Computed values

CsAgO2 (Cmcm) was studied in r²SCAN, where its total spin moment equals 0.00 μB/formula unit.
hexagonal yttrium manganite (YMnO₃) (P6₃cm) was studied in r2SCAN+rVV10, where its total spin moment equals 1.33 μB/formula unit.
tetragonal Al₄Sb₂SnTe (I-42m) was studied in HSE06+D3, where its total spin moment equals 0.00 μB/formula unit.
cubic potassium manganese chloride (KMnCl₃) (Pm-3m) was studied in r2SCAN+U, where its total spin moment equals 0.00 μB/formula unit.
CuAlCr4S8 (F-43m) was studied in GGA-PBEsol (remark: other calculations of this phase find no net moment), where its total spin moment equals 11.94 μB/formula unit.
tetragonal Sc₂NbSi₂ (scandium niobium silicide) (P4/mbm) was studied in r²SCAN, where its total spin moment equals 0.00 μB/formula unit.
rhombohedral Co-Pd-Ni-Pt compound Co₄Pd₈NiPt₃ (R3m) was studied in GGA-PBEsol (remark: another spin order may be lower), where its total spin moment equals 11.79 μB/formula unit.
Mn3Pt4Cu (P4/mmm) was studied in PBEsol+SOC (remark: not the ground state), where its total spin moment equals 12.26 μB/formula unit.
Within r2SCAN+rVV10, tetragonal molybdenum iron boride (Mo₂FeB₂) (P4/mbm) (remark: other calculations of this phase find no net moment) is found to have a total spin moment of 2.35 μB/formula unit.
Within r²SCAN, Fe2Co3Al (Cmmm) is found to have a total spin moment of 10.00 μB/formula unit.
Within r²SCAN, monoclinic NaO₄₈Rh₈Sr₇Te₈ (C2) (remark: the magnetic order is undecided) is found to have a total spin moment of 9.00 μB/formula unit.
Within HSE06+D3, half-Heusler TiCoSb (F-43m) is found to have a total spin moment of 0.00 μB/formula unit.
Within GGA-PBEsol, rhombohedral BiFeMnO₆Sb (R3) (remark: another spin order may be lower) is found to have a total spin moment of 7.0 μB/formula unit.
Within r²SCAN, BiCu2F6 (C2/m) is found to have a total spin moment of 1.00 μB/formula unit.
orthorhombic YCoHfN₃ (yttrium cobalt hafnium nitride) (Pnma) was studied in r²SCAN (remark: the magnetic order is undecided), where its total spin moment equals 1.01 μB/formula unit.
Within r²SCAN, Ta3Os2 (Cmm2) is found to have a total spin moment of 0.00 μB/formula unit.